r2SCAN meta-GGA predicts that In$_3$AlN$_2$AsP (P1) has a cell volume of 343.2 Å³ and a number of atoms in the cell of 16.

HSE06+D3 gives Cs$_2$LaBiTe$_4$ (R$\bar{3}$m) a cell volume (hexagonal axes, Z = 3) of 946.6 Å³.

HSE06 hybrid DFT gives MgAu$_2$Al (P4/mmm) a cell volume of 66.75 Å³ and a number of atoms in the cell of 4.

r2SCAN meta-GGA gives SrSiS$_3$ (Pm$\bar{3}$m) a cell volume of 100.8 Å³ and a number of formula units Z of 1.